Simulation summary

r2SCAN meta-GGA gives Lu2Y3Si3 [P63/mcm] a volume of 24 Å³ per atom.